| compound | space group | functional | remark | result |
|---|---|---|---|---|
| boron nitride | No. 42 | r²SCAN+D4 | - | net magnetic moment 0.00 μB per formula unit |
| Ca2 Fe1 Nb1 O6 | No. 123 | LDA | another spin order may be lower | total spin moment per formula unit 2.73 μB |
| As2 Mg1 O10 Ti2 | No. 14 | r2SCAN | - | total spin moment 0.00 μB/formula unit |
| Co2 Fe1 Se4 | No. 12 | PBE | other calculations of this phase find no net moment | magnetic moment 2.31 μB per formula unit |
| Al1 In3 O6 | No. 148 | HSE06 | - | total spin moment 0.00 μB per formula unit |
| Tb3CuSnSe7 | P63 | r²SCAN+rVV10 | 4f moments left out | magnetic moment 0.00 μB/formula unit |
| Sr2RuFeSe6 | C2/m | r2SCAN | not the ground state | magnetic moment 4.04 μB/formula unit |
| spinel Sc$_2$MnS$_4$ | - | PW91 | other calculations of this phase find no net moment | net magnetic moment 5.00 μB/formula unit |
| spinel CdIn2Se4 | Fd-3m | r2SCAN | - | magnetic moment 0.00 μB/formula unit |
| Ce3 La3 Mg1 Sn1 | No. 115 | MS0 | another spin order may be lower | magnetic moment 5.08 μB per formula unit |
| Cu1 Li1 Te1 | No. 186 | r²SCAN+rVV10 | - | magnetic moment per formula unit 0.00 μB |
| La2 Ni1 O6 Zn1 | No. 148 | r²SCAN+U | - | net moment per formula unit 0.00 μB |
| PdBF7 | P21 | r2SCAN | - | magnetic moment 0.27 μB/formula unit |
| In2 Mg1 O5 Sr1 | No. 11 | r2SCAN | - | net magnetic moment per f.u. 0.00 Bohr magnetons |
| Fe2 Ge2 Y1 | No. 139 | r2SCAN | - | total magnetic moment per formula unit 5.28 μB |
| Cu1 Sb1 U1 | No. 194 | LDA | another spin order may be lower | total magnetic moment 2.11 μB per formula unit |
| Au7 Ga3 Ni2 | No. 47 | r2SCAN | - | total magnetic moment per formula unit 0.00 μB |
| Co5 Fe1 | No. 65 | mBEEF | - | net moment per formula unit 11.75 μB |
| Co1 Cu1 Fe2 | No. 139 | r2SCAN | - | total spin moment 7.38 μB per formula unit |
| LaInO3 | Ibca | r²SCAN+rVV10 | - | total spin moment 0.00 μB/formula unit |
| Al1 Ga1 Mg1 | No. 141 | r2SCAN | - | magnetic moment 0.00 μB/formula unit |
| RuBiO4 | Cmcm | PBEsol | other calculations of this phase find no net moment | total magnetic moment 0.62 μB per formula unit |
| Mn1 Ru1 Sc1 Si2 | No. 119 | LDA | - | magnetic moment 2.67 μB/formula unit |
| Mn1 O6 Te2 | No. 14 | PBE | - | magnetic moment per formula unit 0.00 μB |